Computed values

compound; symmetry; method; volume per atom [Å³/atom]
SnSrRbSe3; Cmcm; r2SCAN+rVV10; 34